Simulation summary

Crystal	Symmetry	Method	Result
orthorhombic Cu2RbCl3	No. 36	HSE06	cell volume V 622.6 Å³; number of atoms in the cell 24
rhombohedral Ga3MgAs3Te	No. 160	r2SCAN+rVV10	cell volume V (hexagonal axes) 599.5 Å³; number of formula units Z 3